First-principles data

Within r²SCAN+SOC, AgCd2Pt [P4/mmm] (in the Mg2PtAg lattice) (remark: doubtful) is found to have a mean magnitude of the group velocity on the Fermi surface of 7.846 10⁵ m/s.